First-principles data

According to r2SCAN+D3(BJ), S₂Se₂SnZr in #8 has a ⟨d⟩ from the Zr site to its 6 NNs of 2.645 Å.